Computed values

formula  symmetry  functional  remark  result
Ba₃GeSe₄  Pm, no. 6  r2SCAN with spin–orbit coupling  -  valence spin splitting 7 meV; valence spin splitting coefficient α 0.16 eV Å; conduction spin splitting 83 meV
YCu₂  Imma, no. 74  r2SCAN  -  shear modulus 18.8 GPa; Young's modulus 52.6 GPa; Poisson ratio 0.40; density 6.78 g/cm³; hydrostatic bulk modulus 86.4 GPa; universal anisotropy index 0.87
Y₂SnBi  Cmcm, no. 63  r2SCAN+rVV10  -  reflectance (450 nm) 45 %; reflectance (550 nm) 43 %; reflectance (633 nm) 44 %; reflectance (650 nm) 43 %
brannerite-type cobalt metavanadate  -  r2SCAN+DMFT at 600 K  -  magnetic ions' share of the states at the poorer edge of the gap by DMFT, taken as 0 if there is no gap or a wide band sets it 4 %
Sr2Cu5Al5  Pmmm  r2SCAN  -  width of hyperbolic range 0.00 eV; mean interband ε2 from 800 to 2500 nm 26
tetragonal AgAlS₂(110)/rhombohedral BaGeF₆(112̄0) heterojunction  -  r2SCAN+rVV10 with HSE06 band edges  -  valence offset (film less substrate) 5.02 eV; conduction offset (film less substrate) -0.34 eV
AgAuCr₂Se₄  P6̄m2, no. 187  r2SCAN and PBEsol+U  signs depend on the cell's orientation  piezoelectric stress coefficient (e22) 0.03 C/m²
ScRh₂Si₃  I4/mmm, no. 139  r2SCAN  -  bulk modulus 162 GPa